Calculated properties

1. Mg<sub>2</sub>HgZn<sub>2</sub>Se<sub>5</sub> (R3m): AM05 cell volume (hexagonal axes) 760.3 Å³, number of atoms in the cell 30, volume per atom 25.34 Å³
2. Y<sub>12</sub>Co<sub>6</sub>Pb (Im-3): r2SCAN meta-GGA cell volume (38 atoms) 924.9 Å³, volume per atom 24.34 Å³
3. Br2 H2 Th1 (P6$_3$mc): optB86b-vdW cell volume (Z = 2) 194.1 Å³, volume per atom 19.41 Å³
4. HgZn<sub>4</sub>S<sub>4</sub>Te (R3m): r2SCAN+rVV10 cell volume (hexagonal axes, 30 atoms) 666.0 Å³
5. rock-salt TaC (Fm-3m): CHGNet 0.3.0 (machine-learned potential) cell volume 90.20 Å³, number of formula units Z 4
6. GaAl<sub>3</sub>BAs<sub>5</sub> (R3m): PET-OMAD-S+D3(BJ) (machine-learned potential) cell volume (hexagonal axes) 612.5 Å³, number of atoms in the cell 30, volume per atom 20.42 Å³
7. Ba<sub>8</sub>Al<sub>12</sub>O<sub>25</sub> (P-43m): HSE06 hybrid DFT cell volume 828.0 Å³, number of formula units Z 1, volume per atom 18.40 Å³
8. In<sub>2</sub>Sc<sub>3</sub>BN<sub>6</sub> (Pm): r2SCAN meta-GGA cell volume (12 atoms) 140.6 Å³, volume per atom 11.72 Å³
9. Hf<sub>2</sub>Ga<sub>2</sub>C (R-3m): DFT (PBEsol) cell volume (hexagonal axes, Z = 3) 254.8 Å³, volume per atom 16.99 Å³
10. Be3MgO4 (I-42m): PBE+D3(BJ) cell volume 127.1 Å³, number of atoms in the cell 16, volume per atom 7.944 Å³
11. MgTi<sub>2</sub>O<sub>4</sub> (Cmcm): GFN1-xTB (tight binding) cell volume (28 atoms) 246.7 Å³, volume per atom 8.812 Å³
12. ScMnB<sub>2</sub> (Pnma): r2SCAN meta-GGA cell volume (16 atoms) 171.4 Å³
13. TiTaIrNi<sub>5</sub> (Pmm2): PET-OMat-S (machine-learned potential) cell volume 100.4 Å³, number of formula units Z 1, volume per atom 12.55 Å³
14. SrRuO3 (I4/mcm): BEEF-vdW cell volume 253.1 Å³, number of formula units Z 4
15. HfTi4NbC6 (P3m1): WC cell volume (12 atoms) 126.5 Å³
16. rock salt PbTe: PET-OMAD-S (machine-learned potential) cell volume 267.1 Å³, number of atoms in the cell 8
17. MoAlGe (Fdd2): r2SCAN meta-GGA cell volume 358.3 Å³, number of atoms in the cell 24
18. Ba2SrCaSe4 (P2/m): SevenNet-l3i5 (machine-learned potential) cell volume 264.4 Å³, number of atoms in the cell 8
19. zinc-blende GeC (F-43m): PET-MAD-S 1.6 (machine-learned potential) cell volume (Z = 4) 95.36 Å³
20. Re2SSe3 (Cm): rev-vdW-DF2 cell volume 244.2 Å³, number of formula units Z 2
21. GaAlSb<sub>2</sub> (R-3m): PET-OMAD-S (machine-learned potential) cell volume (hexagonal axes) 277.9 Å³, number of formula units Z 3
22. PaFe<sub>4</sub>P<sub>12</sub> (Im-3): r2SCAN meta-GGA cell volume 466.5 Å³, number of formula units Z 2, volume per atom 13.72 Å³
23. Pt4Ag (C2/m): r2SCAN+SOC cell volume (10 atoms) 155.8 Å³
24. Bi2Te2SeS (P-1): rev-vdW-DF2 cell volume 384.0 Å³, number of atoms in the cell 12
25. HfGeO4 (P2/c): PET-MAD-S 1.6 (machine-learned potential) cell volume (Z = 2) 145.0 Å³
26. 2H-CuAlO<sub>2</sub> (P6<sub>3</sub>/mmc): r2SCAN+U cell volume 79.44 Å³, number of atoms in the cell 8
27. NaLuTi<sub>2</sub>O<sub>6</sub> (Amm2): DFT (PBE) cell volume (Z = 2) 236.8 Å³, volume per atom 11.84 Å³
28. Ca<sub>3</sub>MgPBiI<sub>2</sub> (Pm): PET-MAD-S 1.6+D3(BJ) (machine-learned potential) cell volume 248.8 Å³, number of formula units Z 1
29. Rb<sub>4</sub>RaCl<sub>6</sub> (Cmcm): r2SCAN+rVV10 cell volume (44 atoms) 1537 Å³
30. Ta2Nb3As5 (C2/m): r2SCAN meta-GGA cell volume (20 atoms) 376.4 Å³
31. HfTaO<sub>4</sub> (P-4m2): SevenNet-0 (machine-learned potential) cell volume (6 atoms) 66.34 Å³
32. ScGaN2 (R-3m): PET-MAD-S 1.6 (machine-learned potential) cell volume (hexagonal axes) 124.0 Å³, number of formula units Z 3